First-principles data

Compound  Symmetry  Method  Remark  Result
Ni3S4Zn  #215  DFT-PBEsol  -  conventional cell volume (Z = 1) 126.3 Å³
VNbO5  Pmc21  vdW-DF2  doubtful: it relaxed to a cell whose proportions differ from the given one's by over 8%  conventional cell volume (14 atoms) 221.2 Å³
C14 Be2W  #194  DFT-PBEsol  -  conventional cell volume (12 atoms) 123.4 Å³
HfMoSnS6  Cm  r²SCAN+D3(BJ)  -  conventional cell volume 379.2 Å³; number of formula units Z 2
H2Li4O2Se  #12  r²SCAN+D4  -  conventional cell volume 239.2 Å³; number of atoms in the cell 18
CaGaZn  #194  DFT-r2SCAN  -  conventional cell volume (Z = 2) 127.1 Å³
Hf3O8Sn  #38  MACE-MPA-0 (machine-learned potential)  -  conventional cell volume (Z = 2) 273.8 Å³
AsGa2P  #31  PET-OMAD-S (machine-learned potential)  -  conventional cell volume 170.8 Å³; number of formula units Z 2; volume per atom 21.35 Å³
face-centered cubic titanium  -  SevenNet-l3i5 (machine-learned potential)  -  conventional cell volume 69.33 Å³; number of atoms in the cell 4; volume per atom 17.33 Å³
NaSe2Ti  #166  DFT-r2SCAN  -  conventional cell volume (hexagonal axes) 254.5 Å³; number of formula units Z 3
Ir5MgW4  #123  DFT-r2SCAN  -  conventional cell volume (10 atoms) 149.0 Å³; volume per atom 14.90 Å³
K2ClBr  P-1  DFT-PBEsol  -  conventional cell volume 262.5 Å³; number of formula units Z 2; volume per atom 32.81 Å³
Al5As6In  #162  DFT (LDA)  -  conventional cell volume (Z = 1) 223.2 Å³; volume per atom 18.60 Å³
O3-NaO2Rh  #166  DFT-PBEsol  -  conventional cell volume (hexagonal axes, Z = 3) 128.6 Å³; volume per atom 10.71 Å³
Ba3I2P3  #62  r²SCAN+rVV10  -  conventional cell volume (Z = 4) 1110 Å³
Cd2La  #191  DFT-HSE06  -  conventional cell volume 81.89 Å³; number of atoms in the cell 3
AuNb10Pt  #2  r²SCAN+SOC  -  conventional cell volume (12 atoms) 212.4 Å³
Bi2CsKZn2  #164  DFT-HSE06  -  conventional cell volume (6 atoms) 219.0 Å³
Be2Mg2N4Ti  #166  DFT-r2SCAN  -  conventional cell volume (hexagonal axes) 231.1 Å³; number of formula units Z 3
Hf3CdC  Pm-3m  DFT-PBE  -  conventional cell volume 92.05 Å³; number of atoms in the cell 5
As2PbZn  #122  DFT-r2SCAN  -  conventional cell volume 426.6 Å³; number of atoms in the cell 16
CCa4Cl4  #139  PET-MAD-S 1.6+D3(BJ) (machine-learned potential)  -  conventional cell volume 382.2 Å³; number of atoms in the cell 18; volume per atom 21.24 Å³
chalcopyrite BeGeP2  -  DFT-r2SCAN  -  conventional cell volume (Z = 4) 279.5 Å³
AuCuInZr  #216  DFT-PBEsol  -  conventional cell volume (Z = 4) 281.7 Å³; volume per atom 17.61 Å³
Ge4Nb4TaTi  #83  DFT-r2SCAN  -  conventional cell volume 165.1 Å³; number of atoms in the cell 10
Ag4Cl5Li  #87  DFT-PBEsol  -  conventional cell volume 393.3 Å³; number of atoms in the cell 20
Ag3S6Sc2Y  #12  DFT-r2SCAN  -  conventional cell volume 518.4 Å³; number of formula units Z 2
CdCeCsSe3  #63  vdW-DF2  -  conventional cell volume 877.0 Å³; number of formula units Z 4; volume per atom 36.54 Å³
MgS2Zn  #160  PET-OMat-S (machine-learned potential)  -  conventional cell volume (hexagonal axes) 259.7 Å³; number of formula units Z 3
AgLaLu2  #99  DFT-r2SCAN  -  conventional cell volume (4 atoms) 113.3 Å³
Hg5SeTe4  I-4  r²SCAN+rVV10  -  conventional cell volume (20 atoms) 670.2 Å³
DyNaP2S6  #2  DFT-r2SCAN  -  conventional cell volume (Z = 2) 452.6 Å³; volume per atom 22.63 Å³